First-principles data

We ran MACE-MPA-0 (machine-learned potential) on B2Al3As3Sb2 (R3m) and found that its volume of the unit cell (hexagonal axes) is 647.2 Å³ and its number of atoms in the cell is 30.
When MgCoO$_{5}$P (P-1, #2) is calculated with r2SCAN+U, the unit-cell volume (Z = 2) is 173.8 Å³ and the volume per atom is 10.86 Å³.
When HT-clinoenstatite MgSiO$_{3}$ is calculated with PET-OMAD-S (machine-learned potential), the unit cell volume (Z = 8) is 434.1 Å³.
When GaAlNAs (P3m1) is calculated with DFT-PBEsol, the cell volume V (Z = 1) is 64.23 Å³.
We ran DFT-PBEsol on CrK$_{2}$Cl$_{2}$Br$_{2}$ (I4/mmm, #139) and found that its unit-cell volume is 385.1 Å³, its number of atoms in the cell is 14 and its volume per atom is 27.50 Å³.
We ran PET-MAD-S 1.6 (machine-learned potential) on Sc6Si2Te3Se (C2) and found that its volume of the unit cell (24 atoms) is 557.6 Å³.
We ran r2SCAN+rVV10 on hexagonal BN and found that its unit cell volume (4 atoms) is 35.28 Å³.
We ran SG4 on MoP$_{2}$ (Cmc2$_{1}$, #36) and found that its unit cell volume (12 atoms) is 170.9 Å³.
We ran rVV10 on C$_{9}$H$_{4}$IN$_{3}$S$_{2}$ (P2$_{1}$/c, #14) (remark: doubtful: it relaxed to a cell whose proportions differ from the given one's by over 8%) and found that its unit cell volume (Z = 4) is 1024 Å³.
When Li4GdLuIn2 (P4/mmm) is calculated with DFT-r2SCAN, the volume of the conventional unit cell (Z = 1) is 158.2 Å³.
We ran DFT-r2SCAN on ordered Mg$_{2}$Sn$_{0.5}$Si$_{0.5}$O$_{4}$ (I-4, #82) and found that its unit cell volume is 348.7 Å³ and its number of atoms in the cell is 28.
We ran r2SCAN+rVV10 on ZrCl$_{3}$ (P6$_{3}$/mcm, #193) and found that its volume of the conventional unit cell is 209.7 Å³ and its number of formula units Z is 2.
When Mn$_{2}$CdSiO$_{6}$ (P-3m1, #164) is calculated with MACE-MPA-0 (machine-learned potential) (remark: not the ground state), the unit cell volume (10 atoms) is 112.7 Å³ and the volume per atom is 11.27 Å³.
When V3W3Cr (P-1) is calculated with DFT-r2SCAN, the volume of the unit cell (Z = 2) is 197.7 Å³ and the volume per atom is 14.12 Å³.
When TlZr (P4/nmm, #129) is calculated with DFT-r2SCAN, the conventional cell volume is 95.23 Å³, the number of atoms in the cell is 4 and the volume per atom is 23.81 Å³.
When ordered MgSn$_{0.5}$Ge$_{0.5}$As$_{2}$ (I-4, #82) is calculated with WC, the unit cell volume is 424.7 Å³ and the number of atoms in the cell is 16.